First-principles data

GGA-PBE predicts that LaMnSi₂ (space group Cmcm) has a cell volume (Z = 4) of 296.9 Å³.
r2SCAN+D3(BJ)-ATM gives BiGaHf₂Pt₂ (space group I4̄2d) a cell volume (24 atoms) of 500.8 Å³ and a volume per atom of 20.87 Å³.
r²SCAN gives hexagonal close-packed Tc a cell volume (2 atoms) of 28.44 Å³.
GGA-PBEsol predicts that ThCu2Si2 (space group P4/nmm) has a cell volume (10 atoms) of 162.1 Å³ and a volume per atom of 16.21 Å³.
r²SCAN predicts that Au₄CaMg₂Y (space group P4/mmm) has a cell volume of 165.2 Å³ and a number of formula units Z of 1.
EAM (force field) predicts that B2 TiNi (space group Pm-3m) has a cell volume (Z = 1) of 28.30 Å³.
EAM (force field) predicts that Cu (space group I4/mmm) has a cell volume of 23.62 Å³ and a number of atoms in the cell of 2.
GGA-PBEsol predicts that LaO₄Ta (space group C2/c) has a cell volume of 324.7 Å³ and a number of atoms in the cell of 24.
HSE gives CSi₄ (space group I4̄m2) a cell volume of 313.5 Å³ and a number of formula units Z of 4.
GGA-PBEsol predicts that Au₃Bi₂CsK₂ (space group R3̄m) has a cell volume (hexagonal axes) of 758.5 Å³ and a number of formula units Z of 3.
r2SCAN+rVV10 gives Ba₃H₅I (space group R3m) a cell volume (hexagonal axes, 27 atoms) of 614.5 Å³.
r²SCAN gives Ag₂Ba₇Pd₂ (space group Imm2) a cell volume of 879.3 Å³ and a number of formula units Z of 2.
DFT-LDA predicts that CdPb₂STe₂ (space group P3̄m1) has a cell volume of 165.5 Å³ and a number of atoms in the cell of 6.
GGA-PBEsol gives double perovskite Ba₂NiO₆W a cell volume (40 atoms) of 513.8 Å³ and a volume per atom of 12.84 Å³.
EAM (force field) predicts that fcc Ti has a cell volume (4 atoms) of 71.72 Å³.
r2SCAN+U predicts that CaF₆Mn (space group R3̄) has a cell volume (hexagonal axes, 24 atoms) of 332.6 Å³.